formula  symmetry  theory  result
orthorhombic Th(SO₄)(OH)₂  Pnma  DFT-r2SCAN  single-axis rms displacement u_rms (Th, 298 K) 0.080 Å; single-axis rms displacement u_rms (H, 298 K) 0.200 Å; single-axis rms displacement u_rms (S, 298 K) 0.084 Å; single-axis rms displacement u_rms (O, 298 K) 0.122 Å
elpasolite K₂NaAlH₆  -  DFT-r2SCAN  single-axis rms displacement u_rms (K, 298 K) 0.126 Å; single-axis rms displacement u_rms (Na, 298 K) 0.121 Å; single-axis rms displacement u_rms (Al, 298 K) 0.095 Å; single-axis rms displacement u_rms (H, 298 K) 0.172 Å
orthorhombic K₃P₁₁  Pbcn  r²SCAN+rVV10  single-axis rms displacement u_rms (K, 298 K) 0.186 Å; single-axis rms displacement u_rms (P, 298 K) 0.168 Å
rhombohedral YSb₅O₁₂  R3̄m  DFT-r2SCAN  single-axis rms displacement u_rms (Y, 298 K) 0.147 Å; single-axis rms displacement u_rms (Sb, 298 K) 0.068 Å; single-axis rms displacement u_rms (O, 298 K) 0.092 Å
orthorhombic SrZnZr₂N₄  Cmcm  DFT-r2SCAN  single-axis rms displacement u_rms (Sr, 298 K) 0.079 Å; single-axis rms displacement u_rms (Zn, 298 K) 0.064 Å; single-axis rms displacement u_rms (Zr, 298 K) 0.071 Å; single-axis rms displacement u_rms (N, 298 K) 0.074 Å
monoclinic Ca₂TeO₅  C2/c  DFT-r2SCAN  single-axis rms displacement u_rms (Ca, 298 K) 0.081 Å; single-axis rms displacement u_rms (Te, 298 K) 0.058 Å; single-axis rms displacement u_rms (O, 298 K) 0.087 Å
LaCu3Co4O12  Im-3  r²SCAN+U  single-axis rms displacement u_rms (La, 298 K) 0.052 Å; single-axis rms displacement u_rms (Cu, 298 K) 0.053 Å; single-axis rms displacement u_rms (Co, 298 K) 0.048 Å; single-axis rms displacement u_rms (O, 298 K) 0.065 Å
δ-Pd₂Al₃  -  DFT-r2SCAN  single-axis rms displacement u_rms (Pd, 298 K) 0.068 Å; single-axis rms displacement u_rms (Al, 298 K) 0.082 Å
rhombohedral Ca₂BiInO₆  R3̄  DFT-r2SCAN  single-axis rms displacement u_rms (Ca, 298 K) 0.102 Å; single-axis rms displacement u_rms (Bi, 298 K) 0.062 Å; single-axis rms displacement u_rms (In, 298 K) 0.066 Å; single-axis rms displacement u_rms (O, 298 K) 0.102 Å
KSmS2  R-3m  r²SCAN+rVV10  single-axis rms displacement u_rms (K, 298 K) 0.120 Å; single-axis rms displacement u_rms (Sm, 298 K) 0.087 Å; single-axis rms displacement u_rms (S, 298 K) 0.092 Å
tetragonal ZnTiN₂  I4̄2d  DFT-r2SCAN  single-axis rms displacement u_rms (Zn, 298 K) 0.079 Å; single-axis rms displacement u_rms (Ti, 298 K) 0.064 Å; single-axis rms displacement u_rms (N, 298 K) 0.075 Å
ZrSn2O6  P-31m  DFT-r2SCAN  single-axis rms displacement u_rms (Zr, 298 K) 0.058 Å; single-axis rms displacement u_rms (Sn, 298 K) 0.057 Å; single-axis rms displacement u_rms (O, 298 K) 0.071 Å